GGA-PBEsol predicts that Na3AsS4 (space group I-43m) has a volume of the unit cell (Z = 2) of 341.1 Å³.
MACE-MPA-0 (machine-learned potential) gives Mg6SSe2Te3 (space group Pm) a volume of the unit cell of 358.0 Å³ and a number of atoms in the cell of 12.